DFT results

Task: estimate the DFT-r2SCAN result for GaPdNd (Pnma, orthorhombic).
Answer: superconducting gap parameter Δ without local 4f moments 0.30 meV, relative spread of the superconducting gap, neglecting 4f magnetic moments 20 %, London penetration depth in the absence of 4f moments 77 nm, coherence length ξ neglecting 4f moments 160 nm, phonon-enhanced Sommerfeld coefficient 7.0 mJ/(K² mol of formula units) and N(E_F) for both spins 0.60 per eV per atom